Computed values

rhombohedral SnSc2C (No. 166) by DFT-r2SCAN -> absorption cross section per unit volume of a small sphere in water from 400 to 700 nm 16 μm²/μm³, absorption cross section per unit volume of a small sphere in water from 700 to 1350 nm 5.1 μm²/μm³
triclinic CoCu3Cs2F10 (No. 2) by r2SCAN+U shifted to the HSE06 gap -> zero-frequency electronic refractive index 1.54, high-frequency dielectric constant 2.36, n at 589 nm 1.55, long-wavelength Δn 0.058, birefringence (λ = 589 nm) 0.071, Abbe number (νd) 43
hexagonal W3Te4Se2 (No. 187) by r2SCAN+rVV10 and r2SCAN -> effective LO phonon energy ħω_LO 26 meV
Al0.5N0.5 glass, tantalum dopant on an aluminum site, arithmetic mean over sites by DFT-HSE06 (remark: this method missed its lab check in oxides; a learned potential made the glass) -> vertical trap level above the valence band edge for q = +2 → +1 2.93 eV, Ec − E_vert(+2→+1) 0.62 eV, vertical trap level above the valence band edge for q = +1 → +2 1.13 eV, Ec − E_vert(+1→+2) 2.39 eV, vertical trap level above the valence band edge for q = +1 → 0 3.48 eV, Ec − E_vert(+1→0) 0.08 eV
Li2GeSeTe (P21/m) by DFT-r2SCAN -> softest optical mode frequency at q = 0 (negative if unstable) 41.43 cm^-1
monoclinic ordered SnS0.5Se0.125Te0.375 (No. 12), ε_[001] = +2%, uniaxial by DFT-r2SCAN -> a-axis length 14.04 Å, unit cell dimension b 4.260 Å, c-axis lattice parameter 15.16 Å, density ρ 5.741 g/cm3, avg. NN distance rNN 2.919 Å, smallest first-neighbour distance of sulfur 2.851 Å
6H-SiC(0001)–Ti2Pd3 interface by r2SCAN with HSE06 band edges (remark: this method failed its lab check) -> n-SBH 1.24 eV, p-SBH 1.67 eV
bixbyite indium oxide, germanium dopant on an indium site neighboring the fluorine interstitial by DFT-HSE06 (remark: Ge_In–F_i can rearrange into a lower defect; F_i can rearrange into a lower defect) -> Eb (positive means attraction) for EF at midgap 0.63 eV, Eb (positive means attraction) for EF at the CBM 0.63 eV, Eb (positive means attraction) for neutral defects 2.24 eV